DFT results

Compound; Symmetry; Functional; Remark; Result
SrCaCuS3; Cmcm; r2SCAN meta-GGA; -; "C11 104 GPa; C12 31.4 GPa; C13 20.6 GPa; C22 58.8 GPa; C23 24.6 GPa; C33 65.3 GPa"
K3CeP2S8; P21/c; r2SCAN+rVV10; elastically unstable; C46 -7.2 GPa
LaY2In3; P4/mmm; r2SCAN meta-GGA; -; "C11 69.7 GPa; C12 52.5 GPa; C13 50.9 GPa; C33 74.4 GPa; C44 46.3 GPa; C66 46.8 GPa"
Sr2LaNbO6; C2/m; r2SCAN meta-GGA; -; "C44 68.7 GPa; C55 63.1 GPa; C66 18.4 GPa; C15 5.2 GPa; C25 -10.2 GPa; C35 -22.1 GPa"
Al8Cu4Ca; I4/mmm; r2SCAN meta-GGA; -; "C11 201 GPa; C12 60.5 GPa; C13 52.9 GPa; C33 212 GPa; C44 71.9 GPa; C66 78.6 GPa"
CaMnSiO4; Pnma; r2SCAN+U; -; "C44 53.8 GPa; C55 57.6 GPa; C66 46.4 GPa"
Rh3MgSr3; Cmcm; r2SCAN meta-GGA; -; "C11 85.2 GPa; C12 33.5 GPa; C13 38.9 GPa; C22 74.1 GPa; C23 43.6 GPa; C33 90.3 GPa"
MnNiBi2O6; C2/c; r2SCAN+U; -; "C44 73.1 GPa; C55 72.5 GPa; C66 72.4 GPa; C15 6.3 GPa; C25 7.7 GPa; C35 -7.9 GPa"
YRh5In4; P4/mmm; r2SCAN meta-GGA; elastically unstable; "C11 143 GPa; C12 201 GPa; C13 123 GPa; C33 233 GPa; C44 70.8 GPa; C66 80.9 GPa"
FeMn2O5; Cmcm; r2SCAN+U; -; "C44 84.4 GPa; C55 78.3 GPa; C66 41.2 GPa"
Co3Ti2Ge; P63/mmc; r2SCAN meta-GGA; -; "C11 286 GPa; C12 196 GPa; C13 119 GPa; C33 288 GPa; C44 29.1 GPa"
Ta6Al8O27F; P1; r2SCAN meta-GGA; -; "C24 -21.4 GPa; C25 0.0 GPa; C26 -7.2 GPa; C34 -30.2 GPa; C35 -5.2 GPa; C36 4.0 GPa"